When NbCu2 (space group #139) is calculated with DFT (PBEsol), the volume is 13 Å³/atom. We ran r2SCAN meta-GGA on Nb3Se4 (space group #12) and found that its states at the Fermi level per eV per atom of its element (Nb 4d) is 0.44 and its states at the Fermi level per eV per atom of its element (Se 4p) is 0.069.